Q: What does MACE-MPA-0+D3(BJ) (machine-learned potential) give for Au2Cs2I3Cl3 (Fmm2)?
A: The unit cell volume (40 atoms) is 1486 Å³.

Task: estimate the r2SCAN+rVV10 result for Sn2PbBaO6 (P4/mmm).
Answer: cell volume V (10 atoms) 136.6 Å³ and volume per atom 13.66 Å³

Task: estimate the r²SCAN result for Al3FeLiAs4 (R3m).
Answer: conventional cell volume (hexagonal axes, 27 atoms) 564.0 Å³

Q: What does HSEsol give for TiInTl3GeO10 (P21/m)?
A: The unit-cell volume is 381.4 Å³ and the number of atoms in the cell is 32.

Q: What does PET-OMat-S (machine-learned potential) give for Rb2TiCl6 (P-3m1)?
A: The volume of the conventional unit cell (Z = 1) is 268.3 Å³ and the volume per atom is 29.81 Å³.

Task: estimate the r²SCAN result for Mo2WGe2 (P4/mbm).
Answer: volume of the conventional unit cell (10 atoms) 151.8 Å³

Task: estimate the GGA-PBEsol result for MoHfAs4 (Cm).
Answer: volume of the unit cell (Z = 2) 214.4 Å³ and volume per atom 17.87 Å³

Q: What does r²SCAN give for Zr2PbBaO6 (I-42m)?
A: The unit-cell volume is 289.9 Å³ and the number of formula units Z is 2.

Q: What does r2SCAN+U+rVV10 give for MnCl2·4H2O (P21/c)?
A: The unit cell volume is 613.2 Å³ and the number of formula units Z is 4.

Q: What does r2SCAN+D3(BJ) give for rutile SnO2 (P42/mnm)?
A: The cell volume is 72.03 Å³ and the number of atoms in the cell is 6.

Q: What does r2SCAN+rVV10 give for TbSmGeCl2 (P3m1)?
A: The unit cell volume (Z = 1) is 134.1 Å³.

Q: What does r²SCAN give for InTa6S8 (P-3)?
A: The unit-cell volume (15 atoms) is 270.6 Å³.

Task: estimate the r²SCAN result for Cd6PAs3 (R-3m).
Answer: unit-cell volume (hexagonal axes) 761.4 Å³, number of formula units Z 3 and volume per atom 25.38 Å³

Task: estimate the SG4 result for GaCoMnTa (F-43m).
Answer: conventional cell volume 203.1 Å³ and number of formula units Z 4

Q: What does r2SCAN+rVV10 give for Ga2RaPo4 (I422)?
A: The unit cell volume is 541.1 Å³, the number of formula units Z is 2 and the volume per atom is 38.65 Å³.

Task: estimate the HSEsol result for Rh4Eu2AsP3 (Amm2).
Answer: unit cell volume (20 atoms) 320.8 Å³